Computed values

r²SCAN+rVV10 predicts that GeSbSe glass (atomic ratio Ge:Sb:Se = 5:32:63) (remark: a learned potential made the glass) has a harmonic heat capacity (100 K) of 0.203 J/(g K), a harmonic heat capacity (150 K) of 0.234 J/(g K), a harmonic heat capacity (200 K) of 0.248 J/(g K), a harmonic heat capacity (250 K) of 0.256 J/(g K), a harmonic heat capacity (300 K) of 0.260 J/(g K) and a harmonic heat capacity (400 K) of 0.264 J/(g K).

r²SCAN+rVV10 gives La$_{30.8}$Zr$_5$Hf$_{2.7}$O$_{61.5}$ glass (remark: a learned potential made the glass) a harmonic heat capacity (500 K) of 0.377 J/(g K) and a harmonic heat capacity (600 K) of 0.384 J/(g K).

r²SCAN+rVV10 gives amorphous Si59Al24Ba17 oxide (remark: a learned potential made the glass) a harmonic heat capacity (500 K) of 0.747 J/(g K) and a harmonic heat capacity (600 K) of 0.790 J/(g K).

r²SCAN+rVV10 predicts that GeAsTeSe glass (atomic ratio Ge:As:Te:Se = 8:28:40:24) (remark: a learned potential made the glass) has a harmonic heat capacity (500 K) of 0.254 J/(g K) and a harmonic heat capacity (600 K) of 0.255 J/(g K).

DFT-r2SCAN predicts that glassy FeSn (atomic ratio Fe:Sn = 84:16) (remark: a learned potential made the glass; some cells are partly ordered) has a harmonic heat capacity (500 K) of 0.368 J/(g K) and a harmonic heat capacity (600 K) of 0.371 J/(g K).

DFT-r2SCAN gives glassy FeZrSc (atomic ratio Fe:Zr:Sc = 69:19:12) (remark: a learned potential made the glass) a harmonic heat capacity (500 K) of 0.398 J/(g K) and a harmonic heat capacity (600 K) of 0.401 J/(g K).

r²SCAN+rVV10 gives Pb–O–Si glass (19.7 at.% Pb, 60.1 at.% O and 20.2 at.% Si) (remark: a learned potential made the glass) a harmonic heat capacity (100 K) of 0.160 J/(g K), a harmonic heat capacity (150 K) of 0.213 J/(g K), a harmonic heat capacity (200 K) of 0.255 J/(g K), a harmonic heat capacity (250 K) of 0.288 J/(g K), a harmonic heat capacity (300 K) of 0.314 J/(g K) and a harmonic heat capacity (400 K) of 0.353 J/(g K).

r²SCAN+rVV10 predicts that GeTeSe glass (atomic ratio Ge:Te:Se = 15:45:40) (remark: a learned potential made the glass) has a harmonic heat capacity (500 K) of 0.246 J/(g K) and a harmonic heat capacity (600 K) of 0.247 J/(g K).

r²SCAN+rVV10 gives amorphous Ti62Hf24Lu14 oxide (remark: a learned potential made the glass) a harmonic heat capacity (100 K) of 0.161 J/(g K), a harmonic heat capacity (150 K) of 0.254 J/(g K), a harmonic heat capacity (200 K) of 0.328 J/(g K), a harmonic heat capacity (250 K) of 0.383 J/(g K), a harmonic heat capacity (300 K) of 0.424 J/(g K) and a harmonic heat capacity (400 K) of 0.476 J/(g K).

DFT-r2SCAN predicts that glassy MgCuAg (atomic ratio Mg:Cu:Ag = 70:24:6) (remark: a learned potential made the glass) has a harmonic heat capacity (100 K) of 0.388 J/(g K), a harmonic heat capacity (150 K) of 0.499 J/(g K), a harmonic heat capacity (200 K) of 0.554 J/(g K), a harmonic heat capacity (250 K) of 0.583 J/(g K), a harmonic heat capacity (300 K) of 0.601 J/(g K) and a harmonic heat capacity (400 K) of 0.619 J/(g K).

r²SCAN+rVV10 gives SiC:H glass (76 at.% Si, 6 at.% C and 18 at.% H, ρ = 2.363 g/cm³) (remark: a learned potential made the glass; the alloy has partly unmixed) a harmonic heat capacity (100 K) of 0.304 J/(g K), a harmonic heat capacity (150 K) of 0.473 J/(g K), a harmonic heat capacity (200 K) of 0.606 J/(g K), a harmonic heat capacity (250 K) of 0.704 J/(g K), a harmonic heat capacity (300 K) of 0.775 J/(g K) and a harmonic heat capacity (400 K) of 0.869 J/(g K).

r²SCAN+rVV10 predicts that a-ZTO (Sn:Zn = 61:39) (remark: a learned potential made the glass) has a harmonic heat capacity (100 K) of 0.177 J/(g K), a harmonic heat capacity (150 K) of 0.260 J/(g K), a harmonic heat capacity (200 K) of 0.324 J/(g K), a harmonic heat capacity (250 K) of 0.371 J/(g K), a harmonic heat capacity (300 K) of 0.405 J/(g K) and a harmonic heat capacity (400 K) of 0.449 J/(g K).

r²SCAN+rVV10 gives Sn$_{17.2}$Ga$_{10.3}$W$_{5.6}$O$_{66.8}$ glass (remark: a learned potential made the glass) a harmonic heat capacity (100 K) of 0.158 J/(g K), a harmonic heat capacity (150 K) of 0.236 J/(g K), a harmonic heat capacity (200 K) of 0.297 J/(g K), a harmonic heat capacity (250 K) of 0.343 J/(g K), a harmonic heat capacity (300 K) of 0.378 J/(g K) and a harmonic heat capacity (400 K) of 0.424 J/(g K).

r²SCAN+rVV10 gives amorphous Ta43Al23Zr18Hf16 oxide (remark: a learned potential made the glass) a harmonic heat capacity (500 K) of 0.416 J/(g K) and a harmonic heat capacity (600 K) of 0.432 J/(g K).

r²SCAN+rVV10 gives Si$_{22.5}$B$_{10.5}$Ge$_{2.1}$O$_{64.9}$ glass (remark: a learned potential made the glass; the cells have voids) a harmonic heat capacity (500 K) of 0.982 J/(g K) and a harmonic heat capacity (600 K) of 1.05 J/(g K).

r²SCAN+rVV10 predicts that Zr–Y–O–N glass (26.1 at.% Zr, 14.7 at.% Y, 29.6 at.% O and 29.6 at.% N) (remark: a learned potential made the glass) has a harmonic heat capacity (100 K) of 0.174 J/(g K), a harmonic heat capacity (150 K) of 0.267 J/(g K), a harmonic heat capacity (200 K) of 0.337 J/(g K), a harmonic heat capacity (250 K) of 0.387 J/(g K), a harmonic heat capacity (300 K) of 0.423 J/(g K) and a harmonic heat capacity (400 K) of 0.468 J/(g K).